## PbCdSn2Sb4 (I-4)
HSE06 results
cell volume (Z = 2): 606.4 Å³

## rock-salt LiCl (Fm-3m)
LDA results
cell volume (8 atoms): 124.1 Å³

## MoS9W2 (#65)
PET-MAD-S 1.6 (machine-learned potential) results
cell volume (24 atoms): 654.9 Å³

## CaO4Y2 (#63)
vdW-DF-cx results
cell volume (Z = 4): 391.6 Å³

## Sc2Ge2Te5 (P-3m1)
rev-vdW-DF2 results
cell volume: 256.8 Å³
number of atoms in the cell: 9

## Sr3Pd2Au9 (Immm)
r2SCAN results
cell volume: 607.6 Å³
number of formula units Z: 2
volume per atom: 21.70 Å³

## HfSe5 (#63)
r2SCAN+D4 results
cell volume: 632.2 Å³
number of formula units Z: 4

## CdPbTe2 (#156)
PBEsol results
cell volume: 158.1 Å³
number of formula units Z: 1

## RbCl2 (I4/mmm)
mBEEF results
cell volume: 442.8 Å³
number of formula units Z: 4

## InLa (#63)
MACE-MPA-0 (machine-learned potential) results
cell volume: 266.1 Å³
number of atoms in the cell: 8
volume per atom: 33.26 Å³

## C3Si2Ta (#36)
r2SCAN+rVV10 results
cell volume: 270.3 Å³
number of atoms in the cell: 24

## HfTi3O8 (C2/m)
PET-OMat-S (machine-learned potential) results
cell volume: 268.4 Å³
number of formula units Z: 2
volume per atom: 11.18 Å³